DFT results

[HSE06 + spin-orbit coupling] trigonal MgS2O6F2 in P-3, hole transport (remark: The holes are so heavy that they may hop rather than move in bands, which the calculation assumes): absolute Seebeck coefficient S(T = 900 K) at doping level N = 1e+18 cm⁻³ = 912 μV K⁻¹, absolute Seebeck coefficient S(T = 900 K) at doping level N = 1e+19 cm⁻³ = 714 μV K⁻¹, absolute Seebeck coefficient S(T = 900 K) at doping level N = 1e+20 cm⁻³ = 515 μV K⁻¹, absolute Seebeck coefficient S(T = 900 K) at doping level N = 1e+21 cm⁻³ = 315 μV K⁻¹